Crystal & Space group & Theory & Result \\
\hline
La2Pd2O5 & P42/m & DFT (PBEsol) & conventional cell volume 246.7 Å³; number of atoms in the cell 18 \\
TaRhRuCu & F-43m & r2SCAN+rVV10 & cell volume (Z = 4) 224.9 Å³; volume per atom 14.06 Å³ \\
Fe$_{2}$O$_{4}$Ti & P2$_{1}$, no. 4 & r2SCAN+U & volume of the conventional unit cell (14 atoms) 149.9 Å³ \\
Ag$_{2}$CaS$_{2}$ & P-3m1, no. 164 & DFT-LDA & unit cell volume 95.70 Å³; number of atoms in the cell 5; volume per atom 19.14 Å³ \\
Ag5Ge & R32 & r2SCAN meta-GGA & unit cell volume (hexagonal axes) 311.3 Å³; number of atoms in the cell 18 \\
CaGeHg & P6$_{3}$mc, no. 186 & r2SCAN meta-GGA & volume of the unit cell (Z = 2) 139.6 Å³; volume per atom 23.26 Å³ \\
OsRuSb$_{4}$ & P2/m, no. 10 & DFT (PBEsol) & cell volume 126.9 Å³; number of formula units Z 1 \\
GaLuO$_{3}$ & P6$_{3}$/mmc, no. 194 & MACE-MPA-0 (machine-learned potential) & unit cell volume (10 atoms) 121.3 Å³ \\
PtW & Pmma, no. 51 & r2SCAN meta-GGA & unit cell volume (Z = 2) 61.24 Å³ \\
Fe3RuB16 & P2/m & r2SCAN meta-GGA & cell volume 147.8 Å³; number of formula units Z 1 \\
CdH$_{6}$LaRu & F-43m, no. 216 & r2SCAN meta-GGA & conventional cell volume (36 atoms) 378.0 Å³ \\
Ba$_{2}$HfO$_{4}$ & I4/mmm, no. 139 & B3LYP & unit cell volume 240.4 Å³; number of atoms in the cell 14; volume per atom 17.17 Å³ \\